{"formula": "PbHf3O7", "sg": "P21/m, No. 11", "xc": "GGA-PBEsol", "unit-cell volume [Å³]": 313.9, "number of formula units Z": 2}
{"formula": "MoB", "sg": "I41/amd", "xc": "GGA-PBEsol", "unit-cell volume (16 atoms) [Å³]": 162.5, "volume per atom [Å³]": 10.16}
{"formula": "Tl2AsHS4", "sg": "P1, No. 1", "xc": "r²SCAN+rVV10", "unit-cell volume (8 atoms) [Å³]": 191.6, "volume per atom [Å³]": 23.95}
{"formula": "YCo2Si2", "sg": "I4/mmm, No. 139", "xc": "r²SCAN", "unit-cell volume [Å³]": 144.3, "number of atoms in the cell": 10, "volume per atom [Å³]": 14.43}
{"formula": "A15 Ti3Pd", "xc": "r²SCAN", "unit-cell volume (8 atoms) [Å³]": 129.2, "volume per atom [Å³]": 16.15}
{"formula": "NbS3-HP", "xc": "r²SCAN+rVV10", "unit-cell volume (24 atoms) [Å³]": 452.6, "volume per atom [Å³]": 18.86}
{"formula": "Ca2La2Al3GaSi4", "sg": "Cm, No. 8", "xc": "PET-OMAD-S (machine-learned potential)", "unit-cell volume [Å³]": 525.1, "number of atoms in the cell": 24}
{"formula": "B2 SmRh", "xc": "OFR2", "unit-cell volume (2 atoms) [Å³]": 41.09, "volume per atom [Å³]": 20.55}
{"formula": "Ca2NiFeN2", "sg": "Pmmm, No. 47", "xc": "r²SCAN", "unit-cell volume [Å³]": 90.66, "number of formula units Z": 1}
{"formula": "HgMg3Zn2S4Se2", "sg": "Cm, No. 8", "xc": "PET-OMAD-S (machine-learned potential)", "unit-cell volume (Z = 2) [Å³]": 548.8}
{"formula": "Na9Sb2P", "sg": "Immm, No. 71", "xc": "GGA-PBEsol", "unit-cell volume (Z = 2) [Å³]": 580.7, "volume per atom [Å³]": 24.20}
{"formula": "NaTaTe2", "sg": "P63/mmc, No. 194", "xc": "r²SCAN+rVV10", "unit-cell volume [Å³]": 198.5, "number of formula units Z": 2}
{"formula": "ReRu4Ir3", "sg": "P3m1, No. 156", "xc": "GGA-PBEsol", "unit-cell volume (Z = 1) [Å³]": 110.1}
{"formula": "TiFe48Sn15", "sg": "Fmm2, No. 42", "xc": "r²SCAN", "unit-cell volume [Å³]": 3602, "number of formula units Z": 4}
{"formula": "NaGaTa(PO4)3", "sg": "R3c, No. 161", "xc": "r²SCAN", "unit-cell volume (hexagonal axes) [Å³]": 1393, "number of atoms in the cell": 108, "volume per atom [Å³]": 12.90}
{"formula": "Ge4SSe2Te", "sg": "Cmmm, No. 65", "xc": "r²SCAN", "unit-cell volume [Å³]": 361.6, "number of atoms in the cell": 16}
{"formula": "α-Sr", "xc": "r²SCANh", "unit-cell volume (4 atoms) [Å³]": 230.6, "volume per atom [Å³]": 57.65}
{"formula": "MgSO4", "sg": "I-4", "xc": "GGA-PBEsol", "unit-cell volume [Å³]": 208.0, "number of atoms in the cell": 12}
{"formula": "Rh2TiAl", "sg": "I4/mmm", "xc": "r²SCAN", "unit-cell volume [Å³]": 112.2, "number of atoms in the cell": 8}
{"formula": "Sn2S3Se", "sg": "Cm", "xc": "PBE+D3(BJ)", "unit-cell volume [Å³]": 280.3, "number of atoms in the cell": 12}
{"formula": "CsRbHgCl4", "sg": "P21/m", "xc": "r²SCAN+rVV10", "unit-cell volume (14 atoms) [Å³]": 455.4, "volume per atom [Å³]": 32.53}
{"formula": "CuInTe2", "sg": "R-3m, No. 166", "xc": "GGA-PBE", "unit-cell volume (hexagonal axes) [Å³]": 308.9, "number of formula units Z": 3}
{"formula": "Ca3Pr3Mg4Pd12", "sg": "R3m, No. 160", "xc": "r²SCAN", "unit-cell volume (hexagonal axes, Z = 3) [Å³]": 1368}
{"formula": "Ag3PuCl6", "sg": "R-3", "xc": "r²SCAN+U", "unit-cell volume (hexagonal axes) [Å³]": 787.8, "number of formula units Z": 3}
{"formula": "Au3AsSe3", "sg": "R3c, No. 161", "xc": "r²SCAN+D4", "unit-cell volume (hexagonal axes) [Å³]": 993.7, "number of atoms in the cell": 42}
{"formula": "2H-LiTaSe2", "sg": "P63/mmc", "xc": "r²SCAN", "unit-cell volume (8 atoms) [Å³]": 144.8, "volume per atom [Å³]": 18.10}
{"formula": "Sc2TeSe3", "sg": "P1, No. 1", "xc": "HSE", "unit-cell volume [Å³]": 314.3, "number of atoms in the cell": 12, "volume per atom [Å³]": 26.19}
{"formula": "HfZr3Zn2N2", "sg": "Cm", "xc": "PET-OMat-S (machine-learned potential)", "unit-cell volume [Å³]": 257.8, "number of formula units Z": 2}
{"formula": "Tl5BrCl5", "sg": "C2/m, No. 12", "xc": "r²SCAN+rVV10", "unit-cell volume (Z = 2) [Å³]": 711.7, "volume per atom [Å³]": 32.35}
{"formula": "LiAlSi2O6", "sg": "P21212, No. 18", "xc": "r²SCAN", "unit-cell volume [Å³]": 254.8, "number of atoms in the cell": 20}
{"formula": "LuCl3", "sg": "R-3, No. 148", "xc": "HSE06+D3", "unit-cell volume (hexagonal axes) [Å³]": 670.1, "number of atoms in the cell": 24}
{"formula": "RbLi2AcBi2", "sg": "P-3m1, No. 164", "xc": "r²SCAN", "unit-cell volume [Å³]": 202.2, "number of formula units Z": 1}